compound  space group  functional  magnetic moment [μB per formula unit]
Ba₂Sr₅Sb₃O₂  I4/mmm  r2SCAN+rVV10  0.64
RuReO₄  C2/m  r2SCAN  0.77
AgCuB2Se4  I-4  r2SCAN  0.00
Mn₂CoZn  P4₂/mnm  r2SCAN  0.00